According to GGA-PBEsol, ZrSnO4 (P21212) has a total spin moment of 0.00 μB per formula unit.
At the r²SCAN level, HfZrCu2GeSi (I4mm) shows a magnetic moment of 0.00 μB per formula unit.
According to r2SCAN+D3, Heusler Co₂MnSn has a total magnetic moment of 5.17 μB per formula unit.
According to rev-vdW-DF2, GeAs₂Te₄ (Pmn2₁) has a M_tot per f.u. of 0.00 μ_B.
At the r2SCAN+rVV10 level, Be₂TeSe (Pmc2₁) shows a net magnetic moment of 0.00 μB per formula unit.
According to r2SCAN+rVV10, Ba2InBi2F (P212121) has a magnetic moment per formula unit of 0.00 μB.
At the HSE level, LiCoAsO₄ (I-42d) shows a magnetic moment per formula unit of 0.00 μB.
At the r²SCAN level, InGa(PO₄)₂ (C2/m) shows a total magnetic moment of 0.00 μB/formula unit.
At the r2SCAN+rVV10 level, MgSn4Te5 (C2/m) shows a net magnetic moment of 0.00 μB per formula unit.
At the GGA-PBEsol level, TlTiOSe (Pmm2) shows a total magnetic moment of 0.22 μB/formula unit.
According to r²SCAN, LaNiO₃ (Pnma) has a net moment per formula unit of 1.0 μB.
At the r²SCAN level, KCaRhH₆ (F-43m) shows a net magnetic moment of 0.00 μB/formula unit.
At the HSE level, Na2AuCoO4 (Amm2) (remark: not the ground state) shows a net moment per formula unit of 2.0 μB.
At the r²SCAN level, Co3Pd (P-6m2) shows a total spin moment of 5.82 μB per formula unit.
At the r2SCAN+rVV10 level, RbNaO (P4/nmm) shows a net magnetic moment of 0.00 μB per formula unit.
At the r²SCAN level, TiCrRuGa (F-43m) shows a net magnetic moment of 2.99 μB per formula unit.
At the PBE0 level, Sr₂NiMoO₆ (I4/m) (remark: not the ground state) shows a total spin moment of 2.0 μB per formula unit.
At the GGA-PBE level, NaLaTi₂O₆ (Imma) shows a magnetic moment per formula unit of 0.00 μB.
According to r²SCAN, Rb2PbF6 (P-3m1) has a M_tot per f.u. of 0.00 μ_B.
At the r²SCAN level, KPrTiO4 (P-421m) (remark: 4f moments left out) shows a magnetic moment of 0.00 μB per formula unit.
According to r2SCAN+rVV10, SnH2B2O5 (Cm) has a magnetic moment of 0.00 μB/formula unit.
At the r²SCAN level, BaCa₅ (P-62m) shows a total spin moment per formula unit of 0.13 μB.
According to GGA-PBEsol, NbV₃O₈ (P2/m) has a net magnetic moment of 3.92 μB per formula unit.
According to GGA-PBEsol, TaFe₂ (Fd-3m) (remark: doubtful) has a magnetic moment per formula unit of 2.21 μB.
According to r²SCAN, Sc₂ZrN₃ (C2/m) has a total magnetic moment per formula unit of 0.00 μB.
According to r²SCAN, InGaTe2 (Cmc21) has a total magnetic moment per formula unit of 0.00 μB.
At the r²SCAN level, BaNiAu₁₁ (C2/m) shows a total magnetic moment per formula unit of 0.00 μB.
At the r²SCAN level, RuSn₄Te₂ (P-3m1) (remark: the magnetic order is undecided) shows a total magnetic moment per formula unit of 0.92 μB.
At the HSE level, ZnGe₅As₂ (P-4m2) shows a magnetic moment of 0.00 μB/formula unit.
According to r2SCAN+U, Ti₂SiO₆ (P4₂/mnm) has a M_tot per f.u. of 0.00 μ_B.
At the r²SCAN level, MnFeVO₅ (C2/c) shows a total magnetic moment per formula unit of 0.00 μB.
At the r²SCAN level, MgBeTe₂ (Pna2₁) shows a magnetic moment of 0.00 μB/formula unit.